DFT results

Within r²SCAN+rVV10, AsSF (space group P21/m) is found to have a ΔE_f of -1.06 eV/atom.